3R-MoTe2 (space group R3m, #160), neutral Mo vacancy defect, in the molybdenum-rich limit | r2SCAN+rVV10 | defect formation energy: 3.89 eV
IrBiP (space group P21/c, #14), holes | HSE06 with spin–orbit coupling | thermopower S with 1e+18 carriers/cm³ at room temperature: 522 μV K⁻¹ | thermopower S with 1e+19 carriers/cm³ at room temperature: 327 μV K⁻¹ | thermopower S with 1e+20 carriers/cm³ at room temperature: 147 μV K⁻¹ | thermopower S with 1e+21 carriers/cm³ at room temperature: 32 μV K⁻¹
corundum (Al2O3), complex of an O vacancy defect and a Ge substitutional on Al | PBE0 (remark: Ge_Al–v_O can rearrange into a lower defect) | complex binding energy (positive means attraction) for (Ge_Al–Vac_O)^••• formed from Ge_Al^• + Vac_O^••: -0.91 eV | complex binding energy (positive means attraction) for (Ge_Al–Vac_O)^• formed from Ge_Al^• + Vac_O^×: 1.95 eV | complex binding energy (positive means attraction) for (Ge_Al–Vac_O)^× formed from Ge_Al^× + Vac_O^×: 2.19 eV | complex binding energy (positive means attraction) for (Ge_Al–Vac_O)′ formed from Ge_Al′ + Vac_O^×: 1.45 eV | complex binding energy (positive means attraction) for (Ge_Al–Vac_O)′′ formed from Ge_Al′′ + Vac_O^×: 2.59 eV
LiWP2O7 (space group P21) | r2SCAN+U | energy above the ground-state hull: 6 meV/atom | crystal density: 4.35 g/cc
Na2BaThF8 (space group C2) | r2SCAN meta-GGA | b-axis hole effective mass: 10 mₑ | hole band mass in a direction inclined at 18° to [001]: 13 mₑ | m* of holes at 18° from the normal to (100): 29 mₑ
ordered Mg0.5Cd0.25Zn0.25S (space group P3m1, #156) | PBEsol+D3(BJ) | electron effective mass: 0.20 mₑ
Cs3Cd2PaO6 (space group P-3m1, #164) | r2SCAN meta-GGA | first-neighbor distance r(Cd–O): 2.08 Å | first-neighbor distance r(Pa–O): 2.18 Å | first-neighbor distance r(Cs–O): 3.04 Å
Ba3Yb2O5Te (space group P4/mmm, #123) | r2SCAN meta-GGA | bulk modulus B0: 73 GPa
Fe2Pd3Ni, (100) film, about 12 Å thick ({112} on the underlying tetragonal axes), with Ru for the outermost Fe | HSE06 hybrid DFT | density of electronic states g(E) within roughly 0.2 eV on either side of the Fermi level: 0.245 states/eV per atom | spin polarization near EF: -33.78 % | largest single-site spin moment (m_max): 3.623 μ_B
Y8PdTe4Se3 (space group R-3m, #166) | HSE06 hybrid DFT | calculated bandgap: 0.00 eV
ZnSiN2 (space group I-42d, #122) | r2SCAN meta-GGA | electron polaron coupling constant α: 0.703 | electron polaron binding energy Ep: 67 meV | polaronic electron mass: 0.39 mₑ | hole Fröhlich parameter αh: 1.40 | hole polaron binding energy: 134 meV | polaron mass for holes: 1.7 mₑ
TaCoNiRh (space group Pmmm) | r2SCAN meta-GGA | absorption cross section per particle volume (C_abs/V) for a small sphere immersed in water, 400 to 700 nm: 6.7 μm²/μm³ | absorption cross section per particle volume (C_abs/V) for a small sphere immersed in water, 700 to 1350 nm: 2.0 μm²/μm³
tetragonal CuAl2 (211)/chalcopyrite-type CuPN2 (110) | r2SCAN+rVV10 (remark: this method failed a lab check: work of separation) | separation work: 2.30 J/m2
TlBa3Br7 (space group Cmcm) | r2SCAN+rVV10 | thallium 6s occupation number per atom: 2.0 | centroid of the occupied Tl 6s PDOS (E_VBM = 0): -3.14 eV | thallium 6p occupation number per atom: 0.8 | barium 5p occupation number per atom: 6.0 | centroid of the occupied Ba 5p PDOS (E_VBM = 0): -11.69 eV | bromine 4p occupation number per atom: 5.7
tetradymite-type Bi2Te2Se (space group R-3m, #166), native Te interstitial | HSE06 hybrid DFT | (+/0) donor level above the valence band: 0.43 eV | (+/0) donor level below the conduction band: 0.27 eV
BiSb5Se3Te6 (space group P3m1, #156), neutral native Se interstitial, 45-site supercell, all Δμ = 0 relative to the elemental phases | rev-vdW-DF2 | defect formation energy: 1.13 eV